r2SCAN, against HSE06's band edges predicts that a Cu interstitial in ZnAl$_{3}$GeN$_{5}$ (space group #8) has a donor depth below E$_{c}$ of 0.55 eV, an acceptor level above the VBM of 3.77 eV and a distance of the deepest charge transition level from the closer band edge of 0.55 eV.
hybrid DFT (HSE06) gives SmYbSe$_{3}$ (space group #63) (remark: 4f moments left out) a maximum absolute site-projected moment within Yb spheres of 0.95 Bohr magnetons.
DFT (r2SCAN) gives KHTeOF$_{4}$ (space group #4) a static dielectric constant ε$_{0}$ of 6.1.
DFT (r2SCAN) predicts that ThRh$_{2}$Si$_{2}$ (space group #139) (remark: metallic, and in good metals electrons carry most of the heat) has a Pugh's ratio B/G of 1.83, a longitudinal sound velocity of 5.64 km s⁻¹, a sound velocity v$_{T}$ (shear mode) of 3.17 km s⁻¹, a Debye sound velocity v$_{D}$ of 3.53 km s⁻¹, a T$_{Debye}$ of 408 K and a minimal lattice thermal conductivity (k$_{min}$) of 1.0 W/(m·K).